DFT results

## NbPt3 (Pmmn)
PET-OMAD, quasi-harmonic to first order, at constant pressure (on a structure that the potential relaxed and DFT didn't) results
heat capacity at constant pressure at 300 K by a learned potential: 98.8 J/(mol K)